Simulation summary

Crystal  Space group  System  Method  Volume [Å³/atom]
Ag3Sc3Se8Ti  R-3m  -  r²SCAN  22.9
Bi2F8Sn  C2/m  -  r²SCAN  14.4
BrIO2Y2  P4mm  -  LDA  20.7
Ag3Ni2Y3  P-62m  biaxial ε∥ = +1%, (0001) plane  PBEsol  19.7
AgMg2InSe4  Pmn21  -  r2SCAN+rVV10  26.8
Fe2Li4O7Si  P-1  -  r2SCAN+U  8.4
CuSc2O  R3m  +3% biaxial strain in the (0001) plane  PBEsol  14.7
NiV3Zr2  R-3m  -  r²SCAN  15.9